First-principles data

tetragonal SrGaN (space group P4/nmm, No. 129) (ε_[100] = -1%, uniaxial) was studied in PBEsol, where its lowest optical phonon at the zone centre (negative if imaginary) equals 65.22 cm⁻¹.

Within r²SCAN+D3(BJ), trigonal NaGaSTe (space group P-3m1, No. 164) (at the lattice parameters of InGaSTe) is found to have a lowest optical phonon at the zone centre (negative if imaginary) of -51.16 cm⁻¹.

monoclinic RhAlI6 (space group C2, No. 5) was studied in LDA, where its lowest optical phonon at the zone centre (negative if imaginary) equals 55.05 cm⁻¹.

Within PBEsol, beta-Al2TiO5 (+2% axial strain along [001] at fixed cross-section) is found to have a lowest optical phonon at the zone centre (negative if imaginary) of 147.3 cm⁻¹, a mean electronic relative permittivity of 4.171 and a long-wavelength refractive index (mean over directions) of 2.042. Experiment gives unstrained Al2TiO5 (Cmcm) a refractive index of 2.06 (at 589 nm, greatest principal value).

Within PET-OMat-S (machine-learned potential), tetragonal Ti2AgZn (space group I4/mmm, No. 139) is found to have a lowest optical phonon at the zone centre (negative if imaginary) of 139.3 cm⁻¹.

monoclinic InGa3AsSb3 (space group Cm, No. 8) was studied in r2SCAN, where its lowest optical phonon at the zone centre (negative if imaginary) equals 35.49 cm⁻¹.

Within HSE06, tetragonal CaLa2Zn (space group P4/mmm, No. 123) is found to have a lowest optical phonon at the zone centre (negative if imaginary) of 78.15 cm⁻¹.

Y2CN2O2 (space group P63/mmc) (+1.5% uniaxial strain along [0001]) was studied in PBEsol, where its lowest optical phonon at the zone centre (negative if imaginary) equals 28.57 cm⁻¹, its mean electronic relative permittivity equals 4.120, its long-wavelength refractive index (mean over directions) equals 2.030 and its birefringence (extraordinary less ordinary index) equals 0.315.

Pd5ZnAs (space group P4/mmm) was studied in PBEsol, where its lowest optical phonon at the zone centre (negative if imaginary) equals 89.75 cm⁻¹.

Within r2SCAN, orthorhombic Ca2ZnNi2 (space group Immm, No. 71) (at the lattice parameters of Ca2MgNi2) is found to have a lowest optical phonon at the zone centre (negative if imaginary) of 105.3 cm⁻¹.

Within r2SCAN, Sc6O (space group P-31m) (-4.5% uniaxial strain along [0001], other dimensions held) is found to have a lowest optical phonon at the zone centre (negative if imaginary) of 163.1 cm⁻¹.

Within PBEsol, YbCu2Si2 (space group I4/mmm) is found to have a lowest optical phonon at the zone centre (negative if imaginary) of 107.6 cm⁻¹.

Within PBEsol, orthorhombic NiCuAl (space group Cmcm, No. 63) (biaxial ε_∥ = +2.4%, (010) plane) is found to have a lowest optical phonon at the zone centre (negative if imaginary) of 89.77 cm⁻¹.

Sc2SeS (space group R-3m) was studied in PBEsol, where its lowest optical phonon at the zone centre (negative if imaginary) equals 171.4 cm⁻¹, its resistivity from phonons at 300 K (in the basal plane) equals 28.55 μΩ cm, its resistivity from phonons at 300 K (along c) equals 69.73 μΩ cm, its electron-phonon coupling constant λ equals 0.432 and its electrons' mean free path at 300 K equals 4.685 nm.

Within r2SCAN, Cd3Zn3S5Se (space group P3m1) (on the lattice of Mg3Zn3S5Se) is found to have a lowest optical phonon at the zone centre (negative if imaginary) of 22.10 cm⁻¹, a mean electronic relative permittivity of 5.622 and a long-wavelength refractive index (mean over directions) of 2.371.

monoclinic Mg3Ge2ZnO6 (space group Pm, No. 6) was studied in rVV10, where its lowest optical phonon at the zone centre (negative if imaginary) equals -202.0 cm⁻¹.

Within HSE06, tetragonal Ta5Pd2 (space group I4/mmm, No. 139) is found to have a lowest optical phonon at the zone centre (negative if imaginary) of 64.68 cm⁻¹.

Within PET-MAD-S 1.6 (machine-learned potential), Mg3Al2O6 (space group R3m) is found to have a lowest optical phonon at the zone centre (negative if imaginary) of 85.88 cm⁻¹, a mean lattice thermal conductivity at 300 K of 9.643 W/(m K), a lattice thermal conductivity across the c axis at 300 K of 10.41 W/(m K), a lattice thermal conductivity along the c axis at 300 K of 8.104 W/(m K) and a mean lattice thermal conductivity at 300 K with a single isotope of each element of 9.831 W/(m K).

Within PBEsol, Hf2Ta3Pt (space group R-3m) is found to have a lowest optical phonon at the zone centre (negative if imaginary) of 80.66 cm⁻¹.

V2GaC (space group P63/mmc) (+3% biaxial strain in the (0001) plane) was studied in SevenNet-0 (machine-learned potential), where its lowest optical phonon at the zone centre (negative if imaginary) equals 63.36 cm⁻¹.

Within MACE-MPA-0 (machine-learned potential), orthorhombic Rh3PtAl4 (space group Pmmm, No. 47) is found to have a lowest optical phonon at the zone centre (negative if imaginary) of 80.89 cm⁻¹.

Within r2SCAN, rhombohedral PdMnO2 (space group R-3m, No. 166) is found to have a lowest optical phonon at the zone centre (negative if imaginary) of 134.7 cm⁻¹.

Within PET-OMat-S+D3(BJ) (machine-learned potential), monoclinic B2Al2PAs3 (space group Cm, No. 8) is found to have a lowest optical phonon at the zone centre (negative if imaginary) of 86.85 cm⁻¹.

HfAuAl (space group F-43m) was studied in rev-vdW-DF2, where its lowest optical phonon at the zone centre (negative if imaginary) equals 160.3 cm⁻¹.